DD-RSH-CAM predicts that a titanium-on-calcium antisite (Ti_Ca) in Ti₂Ca₃O₇ (Cmc2₁, #36) (Wyckoff site 8b, x = 0.19, y = 0.24, z = 0.08) (remark: further charges may be stable) has a charge-state transition level (2+/+) referenced to the VBM of 4.10 eV.